DFT results

r2SCAN with HSE06 band edges predicts that a Co-for-Li substitution in lithium boron nitride [P2₁/c] (on the 4e position, fractional coordinates 0.24, 0.21, 0.31) has a (2+/+) defect level below the bottom of the conduction band of 4.39 eV, a (+/0) defect level above the top of the valence band of 2.57 eV, a (+/0) defect level below the bottom of the conduction band of 2.13 eV, a (0/−) defect level above the top of the valence band of 3.40 eV and a (0/−) defect level below the bottom of the conduction band of 1.30 eV.

HSE06 predicts that a Mg vacancy defect in TiMg₆O₈ [Fm3̄m] has a (2+/+) defect level below the bottom of the conduction band of 5.16 eV, a (+/−) defect level above the top of the valence band of 1.01 eV, a (+/−) defect level below the bottom of the conduction band of 4.46 eV, a (−/2−) defect level above the top of the valence band of 1.20 eV and a (−/2−) defect level below the bottom of the conduction band of 4.27 eV.

HSE06 predicts that a H interstitial in rutile tin dioxide [P4₂/mnm] has a (+/0) defect level below the bottom of the conduction band of 0.03 eV.

r2SCAN with HSE06 band edges gives the O self-interstitial in beta-magnesium pyrophosphate [C2/m] a (2+/+) defect level below the bottom of the conduction band of 7.18 eV, a (+/0) defect level above the top of the valence band of 1.01 eV, a (+/0) defect level below the bottom of the conduction band of 6.48 eV, a (0/−) defect level above the top of the valence band of 2.86 eV and a (0/−) defect level below the bottom of the conduction band of 4.64 eV.

HSE06 gives a S vacancy defect in perovskite strontium hafnium sulfide [Pnma] (4c position, (x, y, z) = (0.48, 0.25, 0.59)) (remark: further charges may be stable) a (2+/+) defect level below the bottom of the conduction band of 0.02 eV, a (+/0) defect level above the top of the valence band of 2.32 eV and a (+/0) defect level below the bottom of the conduction band of 0.00 eV.

r2SCAN+rVV10 with HSE06 band edges predicts that an In antisite on the Se site in In₂BaSe₄ [Fddd] (32h site at (0.02, 0.09, 0.75)) (remark: further charges may be stable) has a (3+/2+) defect level below the bottom of the conduction band of 2.10 eV, a (2+/+) defect level above the top of the valence band of 0.75 eV, a (2+/+) defect level below the bottom of the conduction band of 1.92 eV, a (+/−) defect level above the top of the valence band of 2.11 eV and a (+/−) defect level below the bottom of the conduction band of 0.56 eV.

r2SCAN with HSE06 band edges predicts that a S antisite on the O site in Cd₅OS₄ [I4̄m2] (remark: Its formation energy is below zero at every Fermi level, so either the crystal takes up this defect in bulk, or a competing phase that would limit it isn't listed) has a (+/0) defect level below the bottom of the conduction band of 1.59 eV.

r2SCAN with HSE06 band edges predicts that a Cr interstitial in rhombohedral barium titanate (remark: further charges may be stable) has a (6+/5+) defect level below the bottom of the conduction band of 3.42 eV, a (5+/4+) defect level below the bottom of the conduction band of 3.08 eV, a (4+/3+) defect level above the top of the valence band of 1.06 eV and a (4+/3+) defect level below the bottom of the conduction band of 2.90 eV.